Simulation summary

BiNiTe (No. 156) was studied in rVV10, where its density of states within about 0.4 eV of the Fermi energy equals 0.511 states/eV per atom and its maximum zone-centre phonon frequency ω$_{max}$ of the modelled cell equals 199.6 cm^-1.
The neutral v$_\text{Hf}$ defect (site 2 of 2) in VZrHf$_{2}$Se$_{8}$ (No. 10) (24-atom supercell) was studied in vdW-DF, where its density of states within about 0.4 eV of the Fermi energy equals 0.445 states/eV per atom, its spin polarisation near the Fermi level equals 52.96 %, its net spin magnetic moment per cell equals 2.176 μ_B and its largest on-site spin moment equals 1.359 μ_B.
NiGa2Se4 (I-42m) was studied in DFT (PBEsol), where its density of states within about 0.4 eV of the Fermi energy equals 0.664 states/eV per atom, its maximum zone-centre phonon frequency ω$_{max}$ of the modelled cell equals 261.9 cm^-1 and its largest on-site spin moment equals 0.750 μ_B.
Within SOGGA, the neutral V$_\text{Ni}$ defect (next to 4 Fe, 4 Ni and 4 Pt) in Ni$_{3}$PdPt$_{2}$Fe$_{2}$ (No. 99) (32-atom supercell) is found to have a density of states within about 0.4 eV of the Fermi energy of 0.982 states/eV per atom, a spin polarisation near the Fermi level of -54.83 %, a net spin magnetic moment per cell of 35.95 μ_B and a largest on-site spin moment of 3.099 μ_B.
The Au$_\text{Ge}$ defect in Mn$_{3}$Ge (No. 221) (sublattice concentration 1/8) was studied in DFT (PBEsol), where its density of states within about 0.4 eV of the Fermi energy equals 1.213 states/eV per atom, its spin polarisation near the Fermi level equals 40.59 %, its net spin magnetic moment per cell equals 37.96 μ_B and its largest on-site spin moment equals 1.678 μ_B.
S substituting for N (next to 5 Hf and 1 Ti) in Hf2TiN3 (P21/m) (1 in 12) was studied in MS-PBEl, where its density of states within about 0.4 eV of the Fermi energy equals 0.349 states/eV per atom.
Nb$_{2}$TaSi$_{6}$ (No. 21) was studied in DFT-LDA, where its density of states within about 0.4 eV of the Fermi energy equals 0.317 states/eV per atom.
FeGe$_{6}$Se$_{3}$Te$_{4}$ (No. 160) was studied in rev-vdW-DF2, where its density of states within about 0.4 eV of the Fermi energy equals 0.359 states/eV per atom, its spin polarisation near the Fermi level equals -44.02 % and its largest on-site spin moment equals 3.066 μ_B.
The neutral V$_\text{As}$ defect (next to 2 Ca, 1 Hf and 3 Y) in HfY$_{2}$CaAs$_{4}$ (No. 10) (32-atom supercell) was studied in r2SCAN meta-GGA, where its density of states within about 0.4 eV of the Fermi energy equals 0.218 states/eV per atom.
TiCu$_{3}$Nb$_{2}$ (No. 194) was studied in DFT (PBEsol), where its density of states within about 0.4 eV of the Fermi energy equals 0.844 states/eV per atom.
The Ta$_\text{Nb}$ defect (14-fold site) in Nb$_{8}$N (No. 136) (sublattice concentration 1/32) was studied in r2SCAN meta-GGA, where its density of states within about 0.4 eV of the Fermi energy equals 0.864 states/eV per atom.
Within MS-PBEl, Al$_{2}$GaZr (No. 69) is found to have a density of states within about 0.4 eV of the Fermi energy of 0.330 states/eV per atom.
GeIn$_{4}$STe$_{6}$ (No. 164) (in the unit cell of GeSb$_{4}$STe$_{6}$) was studied in LDA (VWN), where its density of states within about 0.4 eV of the Fermi energy equals 0.370 states/eV per atom.
TaWV2S8 (Pmm2) (+1.6% biaxial strain in the (010) plane) was studied in DFT-LDA, where its density of states within about 0.4 eV of the Fermi energy equals 0.618 states/eV per atom and its largest on-site spin moment equals 0.005 μ_B.
Within mBEEF, the neutral Al$_\text{Ru}$ defect (next to 6 Al, 6 Ru and 2 Ta) in Al$_{4}$Ru$_{5}$Ta (No. 2) (30-atom supercell) is found to have a density of states within about 0.4 eV of the Fermi energy of 0.375 states/eV per atom.
Al$_{4}$SiN$_{2}$S (No. 42) was studied in DFT (PBEsol), where its density of states within about 0.4 eV of the Fermi energy equals 0.232 states/eV per atom.
The Mo$_\text{W}$ defect in Al$_{5}$W (No. 182) (sublattice concentration 1/6) was studied in DFT-LDA, where its density of states within about 0.4 eV of the Fermi energy equals 0.197 states/eV per atom.
The Ga$_\text{Pt}$ defect in Zn$_{7}$Pt (No. 225) (sublattice concentration 1/4) was studied in HSE06 hybrid DFT, where its density of states within about 0.4 eV of the Fermi energy equals 0.267 states/eV per atom.
Cu$_{2}$Au$_{2}$Pt$_{3}$ (No. 2) was studied in HSE06 hybrid DFT, where its density of states within about 0.4 eV of the Fermi energy equals 0.389 states/eV per atom.
The neutral V$_\text{Al}$ defect (site 5 of 6) in Al$_{6}$NiIrRu$_{4}$ (No. 99) (48-atom supercell) was studied in HSE06 hybrid DFT, where its density of states within about 0.4 eV of the Fermi energy equals 0.434 states/eV per atom.
The Hf$_\text{Ga}$ defect in GaV$_{2}$C (No. 194) (sublattice concentration 1/8) was studied in SG4, where its density of states within about 0.4 eV of the Fermi energy equals 0.602 states/eV per atom.
ordered TiTe$_{2.5}$Se$_{0.5}$ (No. 6) was studied in r2SCAN+D3(BJ), where its density of states within about 0.4 eV of the Fermi energy equals 0.305 states/eV per atom and its excess enthalpy over a mechanical mixture of P21/m TiSe$_{3}$ and P21/m TiTe$_{3}$ equals 2.911 meV atom⁻¹.
The neutral Ru$_\text{Zn}$ defect in ZnRu$_{2}$V (No. 225) (32-atom supercell) was studied in DFT (PBEsol), where its density of states within about 0.4 eV of the Fermi energy equals 0.770 states/eV per atom, its spin polarisation near the Fermi level equals -0.74 %, its net spin magnetic moment per cell equals 1.208 μ_B and its largest on-site spin moment equals 0.547 μ_B.
Within HSE06 hybrid DFT, Al$_{8}$Pt$_{3}$AgRu$_{4}$ (No. 139) is found to have a density of states within about 0.4 eV of the Fermi energy of 0.184 states/eV per atom.
SiTe2 (Pa-3) (-1.6% uniaxial strain along [111]) was studied in OFR2, where its density of states within about 0.4 eV of the Fermi energy equals 0.570 states/eV per atom.
ZrPdPt7 (Fmm2) was studied in r2SCAN meta-GGA, where its density of states within about 0.4 eV of the Fermi energy equals 0.804 states/eV per atom, its maximum zone-centre phonon frequency ω$_{max}$ of the modelled cell equals 205.7 cm^-1 and its excess enthalpy over a mechanical mixture of I4/mmm ZrPt$_{8}$ and I4/mmm ZrPd$_{8}$ equals -10.71 meV atom⁻¹.
Within r2SCAN+rVV10, the W$_\text{Ta}$ defect (site 1 of 2) in 6R-TaSe$_{2}$ (sublattice concentration 1/8) is found to have a density of states within about 0.4 eV of the Fermi energy of 0.574 states/eV per atom.
Within rev-vdW-DF2, Sn$_{5}$Se$_{6}$ (No. 166) is found to have a density of states within about 0.4 eV of the Fermi energy of 0.448 states/eV per atom.
AlWNbTi (No. 119) was studied in mBEEF, where its density of states within about 0.4 eV of the Fermi energy equals 0.581 states/eV per atom.
Within TM, the P$_\text{C}$ defect in PbHf$_{2}$C (No. 194) (sublattice concentration 1/8) is found to have a density of states within about 0.4 eV of the Fermi energy of 0.395 states/eV per atom.
The Hf$_\text{Zr}$ defect in Ir$_{3}$ZrB$_{4}$ (No. 176) (with 25% hafnium) was studied in AM05, where its density of states within about 0.4 eV of the Fermi energy equals 0.269 states/eV per atom.
Within DFT-LDA, the neutral V$_\text{P}$ defect in La$_{8}$SbP$_{3}$Te$_{4}$ (No. 166) (32-atom supercell) is found to have a density of states within about 0.4 eV of the Fermi energy of 0.479 states/eV per atom.